Calculated properties

Calculations on Sr$_{2}$PdCuN (P4/mmm) with r²SCAN yield a lightness (L*) of 74, a color coordinate a* of -2, a b* value of -3 and a CIELAB chroma of 4.
Calculations on YbFe2O4 (C2/m) with r2SCAN+U yield a lightness (L*) of 42, a color coordinate a* of 3, a b* value of -1 and a CIELAB chroma of 3.
Calculations on Sr$_{2}$PtCu$_{3}$As$_{4}$ (P$\bar{4}$m2) with r²SCAN yield a lightness (L*) of 65, a color coordinate a* of 9, a b* value of 0.00 and a CIELAB chroma of 9.
With r2SCAN+rVV10, we obtain for SbSe (P$\bar{3}$m1) a lightness (L*) of 82, a color coordinate a* of -2, a b* value of -2 and a CIELAB chroma of 3.
Calculations on CoAgAl2 (P4/mmm) with r²SCAN yield a lightness (L*) of 74, a color coordinate a* of 0.00, a b* value of 2 and a CIELAB chroma of 2.
Calculations on Sr$_{5}$Si$_{4}$ (C2/m) with r²SCAN yield a lightness (L*) of 71, a color coordinate a* of -3, a b* value of -1 and a CIELAB chroma of 3.
With r²SCAN, we obtain for Ca3Zn2In9 (Immm) a lightness (L*) of 86, a color coordinate a* of -1, a b* value of -2 and a CIELAB chroma of 2.
Calculations on Sb$_{4}$Se$_{3}$ (R$\bar{3}$m) with r2SCAN+rVV10 yield a lightness (L*) of 83, a color coordinate a* of -3, a b* value of 1 and a CIELAB chroma of 3.
With r²SCAN, we obtain for HfPd14Zn (P4/mmm) a lightness (L*) of 83, a color coordinate a* of 2, a b* value of 4 and a CIELAB chroma of 5.
Calculations on YCu5Zn7 (Imm2) with r²SCAN yield a lightness (L*) of 87, a color coordinate a* of -2, a b* value of 13 and a CIELAB chroma of 13.
With r²SCAN, we obtain for Heusler Pd2ZrAl (Fm-3m) a lightness (L*) of 69, a color coordinate a* of -4, a b* value of 5 and a CIELAB chroma of 6.
Calculations on Ag$_{2}$Au$_{2}$Zn (Cmc2$_{1}$) with r²SCAN yield a lightness (L*) of 90, a color coordinate a* of 2, a b* value of 6 and a CIELAB chroma of 6.
With r²SCAN, we obtain for Ti$_{5}$Ru (P6$_{3}$/mmc) a lightness (L*) of 78, a color coordinate a* of 3, a b* value of 2 and a CIELAB chroma of 4.
With r²SCAN, we obtain for Zr5ZnSi3 (P63/mcm) a lightness (L*) of 76, a color coordinate a* of -1, a b* value of 3 and a CIELAB chroma of 4.
Calculations on ThMn$_{2}$Si$_{2}$ (I4/mmm) with r²SCAN yield a lightness (L*) of 77, a color coordinate a* of 3, a b* value of 3 and a CIELAB chroma of 5.
With r²SCAN, we obtain for LaCu$_{2}$ZnAl (I$\bar{4}$m2) a lightness (L*) of 81, a color coordinate a* of -2, a b* value of 4 and a CIELAB chroma of 5.
With r²SCAN, we obtain for Pd$_{4}$PtIn$_{5}$ (P4/mmm) a lightness (L*) of 73, a color coordinate a* of -1, a b* value of 3 and a CIELAB chroma of 3.
Calculations on Cu$_{2}$AgAu$_{8}$ (Cmmm) with r²SCAN yield a lightness (L*) of 84, a color coordinate a* of 5, a b* value of 12 and a CIELAB chroma of 13.
Calculations on CuPd$_{2}$O$_{4}$ (Fd$\bar{3}$m) with r2SCAN+U yield a lightness (L*) of 79, a color coordinate a* of -11, a b* value of 18 and a CIELAB chroma of 21.
With r²SCAN, we obtain for Ag4Au3 (Immm) a lightness (L*) of 95, a color coordinate a* of -10, a b* value of 35 and a CIELAB chroma of 36.
With r²SCAN, we obtain for Li9Al4 (C2/m) a lightness (L*) of 74, a color coordinate a* of 2, a b* value of -6 and a CIELAB chroma of 6.
With r²SCAN, we obtain for VWMo$_{2}$ (Fm$\bar{3}$m) a lightness (L*) of 80, a color coordinate a* of 1, a b* value of 2 and a CIELAB chroma of 2.
With r²SCAN, we obtain for TiPdAgAl (F-43m) a lightness (L*) of 71, a color coordinate a* of 4, a b* value of -1 and a CIELAB chroma of 4.
Calculations on InSn$_{4}$Se$_{5}$ (Immm) with r2SCAN+rVV10 yield a lightness (L*) of 81, a color coordinate a* of -1, a b* value of -5 and a CIELAB chroma of 5.
With r²SCAN, we obtain for cubic Laves phase Au$_{2}$Pb a lightness (L*) of 81, a color coordinate a* of -1, a b* value of -2 and a CIELAB chroma of 3.
Calculations on SrMg2In4 (I4/mmm) with r²SCAN yield a lightness (L*) of 88, a color coordinate a* of 0.00, a b* value of -1 and a CIELAB chroma of 1.
Calculations on Rh3Ga2Al (P4/mmm) with r²SCAN yield a lightness (L*) of 72, a color coordinate a* of 0.00, a b* value of -3 and a CIELAB chroma of 3.
With r²SCAN, we obtain for Pt$_{2}$GaSi$_{2}$ (P6$_{3}$/mmc) a lightness (L*) of 71, a color coordinate a* of 5, a b* value of -1 and a CIELAB chroma of 5.
Calculations on Mg$_{5}$Ir$_{2}$Cu (Pbam) with r²SCAN yield a lightness (L*) of 81, a color coordinate a* of 3, a b* value of 3 and a CIELAB chroma of 4.
With r²SCAN, we obtain for Ti$_{3}$Ni$_{4}$Zn (R$\bar{3}$m) a lightness (L*) of 73, a color coordinate a* of -2, a b* value of -5 and a CIELAB chroma of 6.
With r²SCAN, we obtain for Hf$_{3}$Mo$_{2}$Ga$_{3}$ (P6$_{3}$/mcm) a lightness (L*) of 78, a color coordinate a* of 1, a b* value of 1 and a CIELAB chroma of 2.
With r²SCAN, we obtain for CaHf$_{4}$Pd$_{5}$ (P4/mmm) a lightness (L*) of 76, a color coordinate a* of 4, a b* value of 20 and a CIELAB chroma of 21.